* Y₂PdAu₈ [Immm]: DFT (r2SCAN) plasma frequency 4.34 eV, rms Fermi velocity 6.01 ×10⁵ m/s, resistivity times mean free path 16.6 ×10⁻¹⁶ Ω m², lowest plasma frequency 4.21 eV, highest plasma frequency 4.49 eV, resistivity times mean free path along best axis 16.5 ×10⁻¹⁶ Ω m²
* Pd₉Cu₂In [P4/mmm]: DFT (r2SCAN) plasma frequency 4.56 eV, rms Fermi velocity 3.51 ×10⁵ m/s, resistivity times mean free path 10.6 ×10⁻¹⁶ Ω m², lowest plasma frequency 3.96 eV, highest plasma frequency 4.83 eV, resistivity times mean free path along best axis 9.46 ×10⁻¹⁶ Ω m²
* TaSe₄ [P4/mcc]: DFT (r2SCAN) plasma frequency 2.88 eV, rms Fermi velocity 5.54 ×10⁵ m/s, resistivity times mean free path 33.5 ×10⁻¹⁶ Ω m², lowest plasma frequency 2.27 eV, highest plasma frequency 3.82 eV, resistivity times mean free path along best axis 17.9 ×10⁻¹⁶ Ω m²
* Sr2NiPd3Ga4 [P-4m2]: DFT (r2SCAN) plasma frequency 4.87 eV, rms Fermi velocity 5.94 ×10⁵ m/s, resistivity times mean free path 12.8 ×10⁻¹⁶ Ω m², lowest plasma frequency 3.58 eV, highest plasma frequency 5.41 eV, resistivity times mean free path along best axis 10.2 ×10⁻¹⁶ Ω m²
* LaPt₂Si [Cmcm]: DFT (r2SCAN) plasma frequency 4.34 eV, rms Fermi velocity 5.01 ×10⁵ m/s, resistivity times mean free path 13.8 ×10⁻¹⁶ Ω m², lowest plasma frequency 4.18 eV, highest plasma frequency 4.57 eV, resistivity times mean free path along best axis 12.6 ×10⁻¹⁶ Ω m²
* RhPd6Ag [C2/m]: DFT (r2SCAN) plasma frequency 4.56 eV, rms Fermi velocity 3.52 ×10⁵ m/s, resistivity times mean free path 11.4 ×10⁻¹⁶ Ω m², lowest plasma frequency 4.45 eV, highest plasma frequency 4.71 eV, resistivity times mean free path along best axis 10.8 ×10⁻¹⁶ Ω m²
* Ta3Nb3B4 [Amm2]: DFT (r2SCAN) plasma frequency 4.66 eV, rms Fermi velocity 6.50 ×10⁵ m/s, resistivity times mean free path 15.3 ×10⁻¹⁶ Ω m², lowest plasma frequency 4.25 eV, highest plasma frequency 5.39 eV, resistivity times mean free path along best axis 11.8 ×10⁻¹⁶ Ω m²
* Mn₂Fe₄GeSi [R-3m]: DFT (r2SCAN) plasma frequency 2.59 eV, rms Fermi velocity 2.38 ×10⁵ m/s, resistivity times mean free path 19.2 ×10⁻¹⁶ Ω m², lowest plasma frequency 2.16 eV, highest plasma frequency 2.78 eV, resistivity times mean free path along best axis 17.1 ×10⁻¹⁶ Ω m²
* SrPt₂In₃ [Cmcm]: DFT (r2SCAN) plasma frequency 4.31 eV, rms Fermi velocity 6.77 ×10⁵ m/s, resistivity times mean free path 19.0 ×10⁻¹⁶ Ω m², lowest plasma frequency 3.10 eV, highest plasma frequency 5.03 eV, resistivity times mean free path along best axis 14.5 ×10⁻¹⁶ Ω m²
* Sr₈Pd₂Au [C2/m]: DFT (r2SCAN) plasma frequency 2.10 eV, rms Fermi velocity 3.25 ×10⁵ m/s, resistivity times mean free path 39.8 ×10⁻¹⁶ Ω m², lowest plasma frequency 2.01 eV, highest plasma frequency 2.21 eV, resistivity times mean free path along best axis 38.1 ×10⁻¹⁶ Ω m²
* Pb₂EuS₃ [P-3m1]: r2SCAN+rVV10 plasma frequency 0.35 eV, rms Fermi velocity 1.74 ×10⁵ m/s, lowest plasma frequency 0.22 eV, highest plasma frequency 0.40 eV, resistivity times mean free path along best axis 819 ×10⁻¹⁶ Ω m², spin polarisation of current 20 %
* Ti₄Mn₂Ga₅ [P2/m]: DFT (r2SCAN) plasma frequency 1.62 eV, rms Fermi velocity 1.72 ×10⁵ m/s, resistivity times mean free path 35.1 ×10⁻¹⁶ Ω m², lowest plasma frequency 1.42 eV, highest plasma frequency 1.86 eV, resistivity times mean free path along best axis 27.2 ×10⁻¹⁶ Ω m²
* ZnGaAl [Amm2]: DFT (r2SCAN) plasma frequency 10.03 eV, rms Fermi velocity 13.9 ×10⁵ m/s, resistivity times mean free path 7.30 ×10⁻¹⁶ Ω m², lowest plasma frequency 8.97 eV, highest plasma frequency 11.46 eV, resistivity times mean free path along best axis 5.89 ×10⁻¹⁶ Ω m²
* V₂W₃Cr [Cmmm]: DFT (r2SCAN) plasma frequency 6.38 eV, rms Fermi velocity 6.91 ×10⁵ m/s, resistivity times mean free path 8.98 ×10⁻¹⁶ Ω m², lowest plasma frequency 5.97 eV, highest plasma frequency 6.73 eV, resistivity times mean free path along best axis 8.13 ×10⁻¹⁶ Ω m²
* CaYRhPd [P4mm]: DFT (r2SCAN) plasma frequency 3.20 eV, rms Fermi velocity 4.95 ×10⁵ m/s, resistivity times mean free path 27.0 ×10⁻¹⁶ Ω m², lowest plasma frequency 2.67 eV, highest plasma frequency 4.05 eV, resistivity times mean free path along best axis 19.0 ×10⁻¹⁶ Ω m²
* La₃Au₄In₄ [Immm]: DFT (r2SCAN) plasma frequency 3.19 eV, rms Fermi velocity 3.91 ×10⁵ m/s, resistivity times mean free path 20.8 ×10⁻¹⁶ Ω m², lowest plasma frequency 2.62 eV, highest plasma frequency 4.00 eV, resistivity times mean free path along best axis 13.3 ×10⁻¹⁶ Ω m²
* FePd₄Cu₅ [P4/mmm]: DFT (r2SCAN) plasma frequency 5.00 eV, rms Fermi velocity 5.83 ×10⁵ m/s, resistivity times mean free path 13.1 ×10⁻¹⁶ Ω m², lowest plasma frequency 4.58 eV, highest plasma frequency 5.19 eV, resistivity times mean free path along best axis 11.2 ×10⁻¹⁶ Ω m²
* Ag₃SnTe₃ [R-3]: r2SCAN+rVV10 plasma frequency 2.20 eV, rms Fermi velocity 4.59 ×10⁵ m/s, resistivity times mean free path 50.0 ×10⁻¹⁶ Ω m², lowest plasma frequency 1.54 eV, highest plasma frequency 2.46 eV, resistivity times mean free path along best axis 41.6 ×10⁻¹⁶ Ω m²
* Ti2Cr3Mn [R-3m]: DFT (r2SCAN) plasma frequency 3.26 eV, rms Fermi velocity 3.64 ×10⁵ m/s, resistivity times mean free path 17.9 ×10⁻¹⁶ Ω m², lowest plasma frequency 1.78 eV, highest plasma frequency 3.79 eV, resistivity times mean free path along best axis 13.3 ×10⁻¹⁶ Ω m²
* Ta₃C₂ [P-3m1]: DFT (r2SCAN) plasma frequency 4.42 eV, rms Fermi velocity 4.49 ×10⁵ m/s, resistivity times mean free path 12.0 ×10⁻¹⁶ Ω m², lowest plasma frequency 3.87 eV, highest plasma frequency 4.67 eV, resistivity times mean free path along best axis 10.9 ×10⁻¹⁶ Ω m²
* YAuBi₂ [I4/mmm]: r2SCAN+rVV10 plasma frequency 4.48 eV, rms Fermi velocity 7.15 ×10⁵ m/s, resistivity times mean free path 20.0 ×10⁻¹⁶ Ω m², lowest plasma frequency 2.68 eV, highest plasma frequency 5.15 eV, resistivity times mean free path along best axis 16.1 ×10⁻¹⁶ Ω m²
* Ru₄Rh₅ [I4/mmm]: DFT (r2SCAN) plasma frequency 6.17 eV, rms Fermi velocity 4.60 ×10⁵ m/s, resistivity times mean free path 6.70 ×10⁻¹⁶ Ω m², lowest plasma frequency 5.99 eV, highest plasma frequency 6.51 eV, resistivity times mean free path along best axis 5.79 ×10⁻¹⁶ Ω m²
* Y₂PdGa₇ [P4mm]: DFT (r2SCAN) plasma frequency 3.24 eV, rms Fermi velocity 5.72 ×10⁵ m/s, resistivity times mean free path 29.7 ×10⁻¹⁶ Ω m², lowest plasma frequency 1.97 eV, highest plasma frequency 3.72 eV, resistivity times mean free path along best axis 23.5 ×10⁻¹⁶ Ω m²
* MnNi5Rh4 [C2/m]: DFT (r2SCAN) plasma frequency 4.15 eV, rms Fermi velocity 2.72 ×10⁵ m/s, resistivity times mean free path 9.66 ×10⁻¹⁶ Ω m², lowest plasma frequency 3.67 eV, highest plasma frequency 4.60 eV, resistivity times mean free path along best axis 8.68 ×10⁻¹⁶ Ω m²